First-principles data

r²SCAN gives LaScAu₄Al₂ (R3̄m, No. 166) a principal EFG component V_zz at the La site of -1.61 ×10²¹ V/m², a lanthanum electric field gradient (EFG) asymmetry parameter of 0.00, a La quadrupolar coupling magnitude of 8.01 MHz, a La NQR frequency ν_NQR (highest line) of 1.72 MHz, a principal EFG component V_zz at the Sc site of -0.17 ×10²¹ V/m² and a scandium electric field gradient (EFG) asymmetry parameter of 0.00. r2SCAN+U predicts that BiMnSbO₆ (P3̄1c, No. 163) has a principal EFG component V_zz at the Bi site of -11.4 ×10²¹ V/m², a bismuth electric field gradient (EFG) asymmetry parameter of 0.00, a Bi quadrupolar coupling magnitude of 117 MHz, a Bi NQR frequency ν_NQR (highest line) of 19.5 MHz, a principal EFG component V_zz at the Mn site of 0.35 ×10²¹ V/m² and a manganese electric field gradient (EFG) asymmetry parameter of 0.09. r²SCAN predicts that Sc₂Pt₂Ga₃Sn (Cm, No. 8) has a principal EFG component V_zz at the Sn site of 4.77 ×10²¹ V/m² and a tin electric field gradient (EFG) asymmetry parameter of 0.44. r²SCAN gives TiNiRhIn (I4̄m2, No. 119) a principal EFG component V_zz at the Ti site of 0.13 ×10²¹ V/m², a titanium electric field gradient (EFG) asymmetry parameter of 0.00, a Ti quadrupolar coupling magnitude of 0.784 MHz, a Ti NQR frequency ν_NQR (highest line) of 0.168 MHz, a principal EFG component V_zz at the Ni site of -4.17 ×10²¹ V/m² and a nickel electric field gradient (EFG) asymmetry parameter of 0.00. r²SCAN gives ScNbNi₆ (Pmm2, No. 25) a principal EFG component V_zz at the Sc site of -0.57 ×10²¹ V/m², a scandium electric field gradient (EFG) asymmetry parameter of 0.22, a Sc quadrupolar coupling magnitude of 3.03 MHz, a Sc NQR frequency ν_NQR (highest line) of 0.646 MHz, a principal EFG component V_zz at the Nb site of -2.76 ×10²¹ V/m² and a niobium electric field gradient (EFG) asymmetry parameter of 0.47. r²SCAN predicts that ordered Sr₀.₅Ca₀.₅Cu₂ (Immm, No. 71) has a principal EFG component V_zz at the Sr site of -3.19 ×10²¹ V/m², a strontium electric field gradient (EFG) asymmetry parameter of 0.16, a Sr quadrupolar coupling magnitude of 23.6 MHz, a Sr NQR frequency ν_NQR (highest line) of 3.92 MHz, a principal EFG component V_zz at the Ca site of -1.22 ×10²¹ V/m² and a calcium electric field gradient (EFG) asymmetry parameter of 0.24. r2SCAN+rVV10 predicts that HgGeSe (Pmn21) has a principal EFG component V_zz at the Ge site of -6.63 ×10²¹ V/m², a germanium electric field gradient (EFG) asymmetry parameter of 0.54, a Ge quadrupolar coupling magnitude of 31.4 MHz, a Ge NQR frequency ν_NQR (highest line) of 5.11 MHz, a principal EFG component V_zz at the Se site of -7.52 ×10²¹ V/m² and a selenium electric field gradient (EFG) asymmetry parameter of 0.84. r²SCAN gives Y₃Ag₃SnS₈ (R3̄m, No. 166) a principal EFG component V_zz at the Ag site of 1.55 ×10²¹ V/m², a silver electric field gradient (EFG) asymmetry parameter of 0.31, a principal EFG component V_zz at the Y site of 4.22 ×10²¹ V/m², an yttrium electric field gradient (EFG) asymmetry parameter of 0.36, a principal EFG component V_zz at the Sn site of -1.55 ×10²¹ V/m² and a tin electric field gradient (EFG) asymmetry parameter of 0.00.